Computed values

Co3Ni (space group I4/mmm) by DFT-PBEsol => magnetic moment 5.55 μB/formula unit
Sn₂SbTe (space group P4/mmm) by DFT-PBEsol => magnetic moment 0.00 μB per formula unit